| formula | space group | case | method | remark | me* [m_0] |
|---|---|---|---|---|---|
| SnGeSc₄Se₈ | R3m, #160 | - | HSE | - | 0.80 |
| silver hafnium selenide (Ag₂HfSe₃) | C2/m, #12 | under an applied pressure of 3 GPa | r²SCAN | - | 1.46 |
| GeSi2O6 | P212121 | - | r2SCAN, without spin-orbit coupling, over all directions | - | 0.64 |
| lithium silver titanium selenide (LiAg₃TiSe₄) | P4̄3m, #215 | - | r²SCAN | - | 1.75 |
| C₈H₁₀I₂ | C2/c, #15 | - | r2SCAN+rVV10 | - | 2.10 |
| C₁₇H₁₃NO | P1̄, #2 | - | r2SCAN+rVV10 | - | 4.00 |
| HfSn₂SSe₅ | P3m1, #156 | - | r2SCAN+rVV10 | - | 0.40 |
| potassium bismuth nickel bromide (KBiNiBr₆) | P312, #149 | - | r2SCAN+U+rVV10 | - | 17.00 |
| samarium iridium oxide (Sm₆IrO₁₂) | R3̄, #148 | - | r²SCAN | - | 28.00 |
| lanthanum manganese fluoride (LaMnF₇) | P2₁/c, #14 | - | r2SCAN+U | - | 20.00 |
| Ra₃In₂O₅Cl₂ | I4/mmm, #139 | - | r²SCAN | - | 0.29 |
| C₅H₅ClISb | P2₁/m, #11 | - | r2SCAN+D3(BJ)-ATM | - | 1.03 |
| potassium lithium uranium telluride (KLiUTe₃) | Cmcm, #63 | - | r2SCAN+rVV10 | - | 6.10 |
| NaAg2AsO4 | I-42m | - | r²SCAN | - | 0.34 |
| Sb6O13 | Imm2 | - | r²SCAN | - | 0.50 |
| 3R-WS₂ | R3m, #160 | shear strain of +3% between the [11̄00] and [112̄0] directions | DFT-LDA | doubtful | 0.55 |
| Sn₄O₂F₂IBr | Cmm2, #35 | - | r²SCAN | - | 0.38 |
| radium silver fluoride (RaAg₆F₁₂) | R3̄m, #166 | - | r²SCAN | - | 1.70 |
| C₆H₆N₄Ni | Pbcn, #60 | - | r2SCAN+rVV10 | - | 1.30 |
| VS₂Br₂ | C2/m, #12 | - | r2SCAN+rVV10 | - | 5.30 |
| potassium magnesium aluminum antimonide (KMgAlSb₂) | C2/m, #12 | - | r2SCAN+rVV10 | - | 0.30 |
| alpha-BiBr | - | - | r2SCAN+rVV10 | - | 0.25 |
| cesium magnesium zinc phosphide (CsMg₂Zn₂P₃) | P4̄m2, #115 | - | r²SCAN | - | 0.38 |
| Nd₄Cu(TeO₃)₅Cl₃ | C2, #5 | - | r²SCAN | - | 2.90 |
| CsTl₂SeF | P2₁/m, #11 | - | r2SCAN+rVV10 | - | 0.30 |
| Ba₂OTe | P4/nmm, #129 | - | GAM | - | 0.41 |
| Li₂SnSe₂Te | Cmc2₁, #36 | under an applied pressure of 0.5 GPa | GGA-PBEsol | - | 0.50 |
| potassium cadmium gold sulfide (K₂CdAu₄S₄) | Ibam, #72 | - | r²SCAN | - | 0.46 |
| gallium telluride (GaTe) | C2/m, #12 | - | r2SCAN+rVV10 | - | 0.37 |
| Hf₃TiS₂Se₆ | P3m1, #156 | - | SOGGA11 | doubtful: the gap is so narrow that the bands may be inverted | 1.12 |
| Na2SeS | P63mc | +1.6% biaxial strain in the (10-10) plane | r²SCAN | - | 0.40 |
| intermetallic LiTiPtGa | F4̄3m, #216 | - | HSE | - | 3.73 |